Calculated properties

Crystal	Symmetry	System	Functional	Seebeck coefficient at 300 K and a hole concentration of 10¹⁹ cm⁻³ in the constant relaxation time approximation [uV/K]	Hole conductivity effective mass at 300 K and a carrier concentration of 10¹⁹ cm⁻³ [mₑ]	Fermi surface complexity factor at a hole concentration of 10¹⁹ cm⁻³ and 300 K	Peak thermoelectric power factor (PF) for holes at 300 K with a constant relaxation time of 10 fs [μW/(cm K²)]	Peak thermoelectric power factor (PF) for holes along the most favourable axis at 300 K with a constant relaxation time of 10 fs [μW/(cm K²)]	Peak σS² along the most favourable axis relative to σS² along the least favourable axis at equal p-type doping (300 K)
KTl3Cu4O4	Cm	temperature: 300, bands: hse06, doping: 19	Boltzmann transport at a constant relaxation time (r2SCAN's bands fitted to HSE06's, with spin-orbit coupling)	366	1.36	1.4	7.1	11.7	3.3
Bi2MgTe4	R-3m	temperature: 300, bands: hse06, doping: 19	Boltzmann transport at a constant relaxation time (r2SCAN's bands fitted to HSE06's, with spin-orbit coupling)	125	0.30	0.6	1.6	19.9	1.6